formula  symmetry  functional  result
Ca2CoRu3Si4  P-4m2  r²SCAN  cell volume (Z = 1) 164.1 Å³; volume per atom 16.41 Å³
Au₅Sn  P1̄  r²SCAN  unit cell volume (Z = 1) 110.9 Å³
Y₆Ni₂Rh  Immm  r²SCAN  unit cell volume 857.9 Å³; number of formula units Z 4
In₃Ga₃P₄Sb₂  Cm  PET-MAD-S 1.6+D3(BJ) (machine-learned potential)  unit cell volume 605.8 Å³; number of formula units Z 2
YGaCO  R3̄m  PBEsol  conventional cell volume (hexagonal axes, 24 atoms) 322.5 Å³
Na₉CaZr₂₄N₃₆  P1̄  r²SCAN  volume of the unit cell (70 atoms) 933.8 Å³
Sc3GaO6  R3  PBE  volume of the unit cell (hexagonal axes, 30 atoms) 342.5 Å³
monoclinic HfO₂  -  PW91  cell volume V 140.2 Å³; number of formula units Z 4